Simulation summary

| formula | space group | system | theory | remark | result |
|---|---|---|---|---|---|
| SrTeO₃ | Pnma, #62 | - | r2SCAN+SOC | - | valence-band spin splitting 0.00 meV; valence-band spin-splitting coefficient α 0.00 eV Å; spin splitting of the conduction band 0.00 meV; SOC-induced spin-splitting parameter α (conduction band) 0.00 eV Å |
| InO(OH) | P213 | - | DFT-r2SCAN | - | O–H nearest-neighbor distance 1.03 Å; In–O nearest-neighbor distance 2.15 Å |
| Pb (100) contact to 1L MoS₂ | - | - | r2SCAN+rVV10 | - | ideal work of separation (unrelaxed) 0.386 J/m^2; monolayer–substrate separation 3.21 Å; contact work function 3.97 eV; vacuum level shift on adding the 2D layer 0.590 eV |
| AgCuSb₂O₄ | Pmn2₁, #31 | - | DFT-r2SCAN | - | formation energy per atom -0.87 eV per atom |
| Rh4SnSb | Cmcm | - | DFT-r2SCAN | - | volume-normalised absorption cross-section of a small spherical particle in water over 400–700 nm 15 μm²/μm³; volume-normalised absorption cross-section of a small spherical particle in water over 700–1350 nm 3.6 μm²/μm³ |
| SnCrSeF₂ | P4/mmm, #123 | - | DFT-r2SCAN | - | modulus of elasticity in shear 30.9 GPa; modulus of elasticity 79.9 GPa; transverse contraction ratio 0.30; mass per unit volume 5.27 g/cm^3; incompressibility K 55.6 GPa; universal anisotropy 2.9 |
| Sn₃TeSe₈ | R-3m, #166 | strained +1.5% in shear between [11-20] and [0001] | HISS | doubtful | computed band gap 0.40 eV |
| TaHfC₂ | P4/mmm, #123 | - | DFT-r2SCAN | - | bare plasma frequency ω_pl 6.62 eV; r.m.s. Fermi speed 8.73 ×10⁵ m/s; interconnect figure of merit ρλ 10.0 ×10⁻¹⁶ Ω m²; lowest plasma frequency ω_p 6.44 eV; maximum plasma frequency 6.97 eV; figure of merit ρλ along the optimal transport axis 9.16 ×10⁻¹⁶ Ω m² |
| Mn₄Ta₃Hf | P4/mmm, #123 | - | DFT-r2SCAN | - | bare plasma frequency ω_pl 4.53 eV; r.m.s. Fermi speed 4.30 ×10⁵ m/s; interconnect figure of merit ρλ 13.3 ×10⁻¹⁶ Ω m²; lowest plasma frequency ω_p 4.09 eV; maximum plasma frequency 4.74 eV; figure of merit ρλ along the optimal transport axis 12.3 ×10⁻¹⁶ Ω m² |
| Y2Si3O3N4 | P-421m | - | DFT-r2SCAN | - | rms atomic displacement of yttrium per Cartesian direction at 298 K 0.069 Å; rms atomic displacement of silicon per Cartesian direction at 298 K 0.056 Å; rms atomic displacement of oxygen per Cartesian direction at 298 K 0.076 Å; rms atomic displacement of nitrogen per Cartesian direction at 298 K 0.077 Å |
| Al₂Zr | P6/mmm, #191 | - | DFT (LDA) | - | density of states within about 0.2 eV of the Fermi energy 0.381 states/eV per atom; average Fermi velocity 6.446 10⁵ m/s |
| largely disordered AlSc on amorphous ZrO2 with 7 O/nm² between them | - | - | r2SCAN with HSE06 band edges | a learned potential made the glass; doubtful | p-type Schottky barrier 4.465 eV |
| In₆Au₃Sr₂ | P-62m, #189 | - | DFT-r2SCAN | - | unscreened Drude plasma frequency ħω_p 3.81 eV; minimum unscreened plasma energy over polarizations 3.15 eV; lowest plasmon energy ħω_pl 10.92 eV; quasi-static Q_LSPR (−ε_1/ε_2) at 633 nm 0.32; total solar absorptance of an opaque surface 35 %; light transmittance τ_v of a 10 nm layer 23 % |
| ordered Ba₀.₅Sr₀.₅CO₃ | C2/c, #15 | conduction electrons | HSE06+SOC | - | peak τ-scaled power factor σS²/τ at 300 K 7.6 ×10¹⁰ W/(m K² s); peak τ-scaled power factor σS²/τ at 600 K 17 ×10¹⁰ W/(m K² s); peak τ-scaled power factor σS²/τ at 900 K 22 ×10¹⁰ W/(m K² s) |
| AuAgTa | P4/nmm, #129 | - | DFT-r2SCAN | - | g(E_F) 0.35 per eV per atom |
| ordered Ga₀.₂₅Al₀.₇₅P₀.₅As₀.₅ | Amm2, #38 | (010) plane strained biaxially by -0.8% | DFT-PBEsol | - | strain energy 1.401 meV per atom; mean biaxial stress (tension positive) -1.309 GPa |
| ordered InSi₀.₂₅Ge₀.₇₅P | Cm, #8 | - | DFT-r2SCAN | - | average distance from the In site to its 4 nearest neighbors 2.552 Å |
| In₂Sc₂As₃F₃ | C2, #5 | cell parameters taken from Sc₂In₂P₃F₃ | DFT-r2SCAN | - | median ħω of optical transitions 3.097 eV |
| La₂SrS₂F₄ | I4/mmm, #139 | S_F, optimal growth conditions for forming the defect | r2SCAN with HSE06 band edges | - | formation energy in the +1 charge state with the Fermi level at the valence band maximum 0.85 eV; formation energy in the 0 charge state with the Fermi level at the valence band maximum 1.81 eV; formation energy in the -1 charge state with the Fermi level at the valence band maximum 3.07 eV |
| ordered Ge₀.₇₅Sn₀.₂₅O₂ | Pmmm, #47 | - | DFT-r2SCAN | - | mass per unit volume 6.413 g/cm^3; mean NN distance 1.900 Å; cell length a 2.957 Å; unit-cell edge length b 6.355 Å; lattice constant c 6.403 Å; average distance from the Sn site to its 6 nearest neighbors 2.004 Å |
| Ho3CuSnS7 | P63 | - | DFT-HSE06 | 4f levels left out | computed band gap 2.51 eV |
| chalcopyrite AlAgSe₂ | - | - | optB88-vdW | - | formation energy per atom -0.65 eV per atom |
| monoclinic Al₁₃Fe₄ | - | - | optB88-vdW | - | μ_spin(Fe) 0.00 μB |
| Fe₃CrW₂ | R-3m, #166 | - | DFT-r2SCAN | - | ⟨V_Bader⟩(W) 16.1 Å3; ⟨V_Bader⟩(Cr) 10.2 Å3; ⟨V_Bader⟩(Fe) 11.1 Å3 |
| V5MnRu2 | I4/mmm | - | DFT-r2SCAN | - | Ru quadrupolar coupling magnitude 14.1 MHz; highest nuclear quadrupole resonance frequency of ruthenium 4.23 MHz |
| Pd₂LaF₁₁ | I4/mcm, #140 | - | DFT-HSE06 | - | computed band gap 3.50 eV |
| Mg2CdHgTe4 | P3m1 | -1% biaxial strain in the (0001) plane | DFT-r2SCAN | - | V/N 34.2 Å³ per atom |
| AgHg2InS4 | Cm | Cd on In's site | the study of a defect (r2SCAN+rVV10, against HSE06's band edges) | - | mid-gap defect formation energy in the most favourable chemical-potential limit 0.42 eV |
| Al₄Ga₂P₃Sb₃ | P3m1, #156 | - | DFT-r2SCAN | - | V/N 24.7 Å³ per atom |
| VTiO₄(0 1 0) | P2₁/m, #11 | d_slab = 9.2 Å | DFT-PBEsol | - | largest local magnetic moment (spin contribution) 0.741 μB |
| TaAlKN₃ | Cc, #9 | - | r2SCAN+rVV10 | - | V/N 14.4 Å³ per atom |
| BiSeI | Pnma, #62 | - | HSE06+SOC | - | undoped electrical conductivity over relaxation time at 900 K 0.0028 ×10¹⁸ per Ω m s |